DFT results

Cu4TiTe4 (space group Amm2, No. 38) by r2SCAN meta-GGA => total spin moment 0.37 μB/formula unit
K2SrCu4O8 (space group Immm, No. 71) by r2SCAN meta-GGA => net moment per formula unit 0.00 μB
In5Te (space group Cm, No. 8) by r²SCAN+rVV10 => net moment 0.00 μB per formula unit
BaRu2O6 (space group P-31m) by r2SCAN meta-GGA => total magnetic moment 0.00 μB per formula unit
Ca2CoMoO6 (space group P21/c, No. 14) by r²SCAN+U => total spin moment 0.00 μB/formula unit
honeycomb sodium iridate by r²SCAN+D3 (remark: in its own antiferromagnetic order) => net magnetic moment 0.00 μB per formula unit
Mn4PdFe (space group Amm2) by TASK (remark: another spin order may be lower) => total magnetic moment per formula unit 17.36 μB
Ca2Cu6P5 (space group I4/mmm, No. 139) by r2SCAN meta-GGA => magnetic moment per formula unit 0.00 μB